First-principles data

EuCuAs in P63/mmc was studied in r2SCAN, where its percent change of axes for 1 percent of volume (a) equals 0.24 and its percent change of axes for 1 percent of volume (c) equals 0.53. N on O's site in Ba3MgNb2O9 in P-3m1 (site 3e at 0.5 0 0) was studied in r2SCAN with HSE06 band edges, where its unpaired electrons (charge +2) equals 1, its unpaired electrons (charge +1) equals 0.00, its unpaired electrons (charge 0) equals 1 and its unpaired electrons (charge -1) equals 0.00. face-centered cubic elemental tantalum was studied in LDA, where its density of states within about 0.2 eV of the Fermi level equals 1.207 states/eV per atom and its mean Fermi velocity equals 5.832 10⁵ m/s. Within r2SCAN+rVV10, Ga2GeS in I-42d is found to have a magnetic moment of 0.0 μB/atom.